First-principles data

rutile CrO2 / SCAN / formation enthalpy -2.2 eV atom⁻¹; vs measured: formation enthalpy = -596.2 kJ/mol (298 K)
monoclinic CsMn4O8 (space group Cm) / r2SCAN / formation enthalpy -2.0 eV atom⁻¹
fluorite CeO2 / r2SCAN / formation enthalpy -3.7 eV atom⁻¹; vs measured: formation enthalpy = -1089 kJ/mol (fluorite, 298 K)
rhombohedral As2Cs4Zn (space group R-3m) / r2SCAN / formation enthalpy -0.6 eV atom⁻¹
orthorhombic BiCdP (space group I212121) / LAK (remark: doubtful: it includes the strain energy of another functional's geometry) / formation enthalpy 0.0 eV atom⁻¹
tetragonal Ni4P2Ta (space group P42/mnm) / r2SCAN / formation enthalpy -0.6 eV atom⁻¹
Cs2KCeBr6 (space group Fm-3m) / r2SCAN+U / formation enthalpy -2.1 eV atom⁻¹
YInCu (space group I4mm) / PET-OMAD-S (machine-learned potential) / formation enthalpy -0.3 eV atom⁻¹
monoclinic CaHK3O8P2 (space group C2/m) / r2SCAN / formation enthalpy -2.5 eV atom⁻¹
tetragonal Al7GaSr2 (space group P-4m2) / r2SCAN / formation enthalpy -0.3 eV atom⁻¹
MgLaPd2 (space group R-3m) / SevenNet-0 (machine-learned potential) / formation enthalpy -0.8 eV atom⁻¹
orthorhombic HfS4Sr2 (space group Pbam) / r2SCAN / formation enthalpy -2.2 eV atom⁻¹